DFT results

ZrTeSe4 (No. 10), T = 300 K by r2SCAN+rVV10 -> upper cut-off frequency enclosing 50% of the integrated spectral thermal conductivity κ(ω) for 100 nm grains 44 cm^-1, upper cut-off frequency enclosing 90% of the integrated spectral thermal conductivity κ(ω) for 100 nm grains 122 cm^-1
Mg2GaSbO6 (No. 146), T = 300 K by r²SCAN -> upper cut-off frequency enclosing 50% of the integrated spectral thermal conductivity κ(ω) for 100 nm grains 107 cm^-1, upper cut-off frequency enclosing 90% of the integrated spectral thermal conductivity κ(ω) for 100 nm grains 210 cm^-1
Hg3BeTe4 (No. 215), T = 300 K by r2SCAN+rVV10 -> upper cut-off frequency enclosing 50% of the integrated spectral thermal conductivity κ(ω) for 100 nm grains 26 cm^-1, upper cut-off frequency enclosing 90% of the integrated spectral thermal conductivity κ(ω) for 100 nm grains 61 cm^-1
CuCdAlS3 (No. 8), T = 300 K by r²SCAN -> upper cut-off frequency enclosing 50% of the integrated spectral thermal conductivity κ(ω) for 100 nm grains 49 cm^-1, upper cut-off frequency enclosing 90% of the integrated spectral thermal conductivity κ(ω) for 100 nm grains 172 cm^-1